- ordered Bi2Se2.5Te0.5 in C2/m, monoclinic, isolated sheet, 2-layer-thick film: PBE+D3(BJ) cleaving energy 0.41 J/m²
- SmNiGe in I41md, tetragonal: DFT-r2SCAN V/N 19.5 Å3/atom
- Ge5Si3 in R3m, +2.25% uniaxial strain along [0001], other dimensions held: GFN1-xTB (tight binding) (remark: doubtful: the gap is so narrow that the bands may be inverted) hole eff. mass (directional harmonic avg.) 0.131 m0
- half-Heusler ScNiSb in F-43m, cubic, [001] axis strained uniaxially by -1.2%: DFT-PBEsol elastic strain energy 1.656 meV atom⁻¹, applied uniaxial stress (σ > 0 for tension) -2.352 GPa